RuTiSrO₆ (P2) by r2SCAN → net magnetic moment 2.00 μB/formula unit
SnHfYN₃ (Cm) by r2SCAN+rVV10 → magnetic moment per formula unit 0.00 μB
Mg₁₅CaB₁₄₄N₁₆ (R3m) by r2SCAN → magnetic moment 0.00 μB/formula unit
TiCo2Ga5 (I4/mmm) by r2SCAN → magnetic moment per formula unit 0.71 μB
Ti₂ZrN₃I₃ (Pmmn) by PBE → total spin moment per formula unit 0.00 μB
CoMn₃Si (P2₁3) by PBEsol → M_tot per f.u. 3.58 μ_B
FeAg2CuO4 (P2/m) by PBEsol (remark: other calculations of this phase find no net moment) → total magnetic moment 1.15 μB/formula unit
Al₂Ga₂Zn₃Th₆Si₇ (P3m1) by r2SCAN → total magnetic moment 0.00 μB per formula unit